[r²SCAN] TaWB(1 1 0) surface (P4/mbm, no. 127): γ_surf = 3.71 J/m^2
[rev-vdW-DF2] ScInGeAl (P-1): mean density of states in a window of roughly ±0.4 eV centred on E_F = 0.404 states/eV per atom
[r2SCAN with HSE06 band edges] YIr2/N-terminated diamond (110) (remark: this method failed its lab check): n-SBH = 2.94 eV, p-SBH = 2.36 eV
[r2SCAN+rVV10] Y6PtI10 (P-1, no. 2): band-gap shift per unit pressure = -111 meV/GPa, theoretical bandgap volume deformation potential α_V = 2.36 eV, theoretical dE_g^dir/d ln V = 1.89 eV, bulk modulus (K) = 21.3 GPa
[r2SCAN+U] NiPtRhO6 (P-31c): worst-axis ρ_0λ = 48.7 ×10⁻¹⁶ Ω m², transport spin polarization P_t = -100 %
[rVV10] GeSbS3 (R-3, no. 148): ρ_calc = 3.935 g/cm3, ⟨d_NN⟩ = 2.392 Å, cell length a = 6.620 Å, lattice parameter c = 19.39 Å, avg. 1NN shell distance (S site) = 2.278 Å
[r2SCAN+rVV10] BaSr3Pd (Cmc21): Sr–Pd nearest-neighbor distance = 3.00 Å, Ba–Pd nearest-neighbor distance = 3.05 Å
[r2SCAN+rVV10] trigonal SiO2 (10-10)/tetragonal Sr3SiO5 (110) interface: minimum distance across the interface d_min = 1.59 Å
[HSE06] 4H-SiC (P63mc), interstitial F next to interstitial O: complex binding energy ((F_{i}–O_{i})• formed from F_{i}• + O_{i}×, positive means attraction) = 1.56 eV, complex binding energy ((F_{i}–O_{i})′ formed from F_{i}′ + O_{i}×, positive means attraction) = 1.23 eV
[r²SCAN] LaPtSbO6 (P312), -1.6% biaxial strain in the (0001) plane: static dielectric constant ε_0 = 13.0
[AM05] Pd9AuSn2 (P-3m1, no. 164) (remark: doubtful: it includes the strain energy of another functional's geometry): formation energy per atom = -0.34 eV atom⁻¹
[r2SCAN+rVV10] trigonal MgI2 (0001)/orthorhombic Zn2SnO4 (101) [spinel (111)] interface: ideal work of separation (W_sep) = 0.472 J/m^2, minimum distance across the interface d_min = 2.57 Å, interface dipole = -0.602 eV